{"formula": "Pnma SrH2(001) on P-4m2 InGaSb2(001) [zincblende (100)]", "xc": "r²SCAN+rVV10", "minimum interfacial distance [Å]": 1.69}
{"formula": "MoP(10-10) (P-6m2) grown on Sc2O3(100) (Ia-3)", "xc": "r²SCAN+rVV10", "minimum interfacial distance [Å]": 1.59, "dipole-induced potential shift at the interface [eV]": 1.25}
{"formula": "NdMg2(111) (Fd-3m) grown on ZrO2(101) (P42/nmc)", "xc": "r²SCAN+rVV10", "minimum interfacial distance [Å]": 2.04, "dipole-induced potential shift at the interface [eV]": 0.24}
{"formula": "R-3 MgPSe3(0001) on Fd-3m C(111)", "xc": "r²SCAN+rVV10", "minimum interfacial distance [Å]": 1.92}
{"formula": "Ti2AlN(0001) (P63/mmc) grown on Li3Sb(111) (Fm-3m)", "xc": "r²SCAN+rVV10", "minimum interfacial distance [Å]": 2.76, "dipole-induced potential shift at the interface [eV]": 2.91}
{"formula": "WSi2(101) (I4/mmm) grown on V2O5(001) (P21/m)", "xc": "r²SCAN+rVV10", "minimum interfacial distance [Å]": 1.65, "dipole-induced potential shift at the interface [eV]": -2.03}
{"formula": "Cu(111) (Fm-3m) grown on Li3P(0001) (P63/mmc)", "xc": "r²SCAN+rVV10", "minimum interfacial distance [Å]": 2.27, "dipole-induced potential shift at the interface [eV]": 2.88}
{"formula": "Mo2C(111) (Pbcn) grown on Si2N2O(110) (Cmc21), coincidence cell 2", "xc": "r²SCAN+rVV10", "minimum interfacial distance [Å]": 1.91, "dipole-induced potential shift at the interface [eV]": -0.765}
{"formula": "Fm-3m YSb(100) on P63mc CdS(11-20)", "xc": "r²SCAN+rVV10", "minimum interfacial distance [Å]": 2.74, "dipole-induced potential shift at the interface [eV]": -0.717}
{"formula": "Nb2AlC(0001) (P63/mmc) grown on HfZrO4(001) (P-1) [baddeleyite (001)]", "xc": "r²SCAN+rVV10", "minimum interfacial distance [Å]": 2.00, "dipole-induced potential shift at the interface [eV]": 0.81}
{"formula": "Mo5Si3(110) (I4/mcm) grown on GaSe(0001) (P63/mmc)", "xc": "r²SCAN+rVV10", "minimum interfacial distance [Å]": 2.62, "dipole-induced potential shift at the interface [eV]": 0.45}
{"formula": "GdScO3(110) (Pnma) grown on Si2N2O(100) (Cmc21)", "xc": "r²SCAN+rVV10", "minimum interfacial distance [Å]": 1.62}